DFT results

monoclinic YZr4N6 [C2/m, #12] by r²SCAN -> minimum plasma energy over polarizations 3.12 eV, second-highest principal plasma energy divided by the highest 0.88, α_sol (flat surface) 65 %, daylight transmittance at a film thickness of 10 nm 67 %, negative of the ratio of the real to the imaginary part of the permittivity at 633 nm 0.00, R(633 nm) 21 %
L12 ScAl3(221) surface by LDA -> E_vac − EF 4.18 eV
Zn2NpO2(PO4)2 [C2/m] by r²SCAN -> density-of-states mass of conduction electrons 9.0 mₑ, CB effective density of states at room temperature 6.8e+20 cm^-3, energy distance to the next-lowest conduction band with the same spin orientation 0.15 eV, spin splitting between the conduction band edges 0.25 eV, mdh* 29 mₑ, effective density of states for holes at room temperature 3.8e+21 cm^-3
orthorhombic CaIr6In6 [Immm, #71], 193Ir Mössbauer effect by r²SCAN -> ⟨δ⟩ relative to Ir metal -0.81 mm/s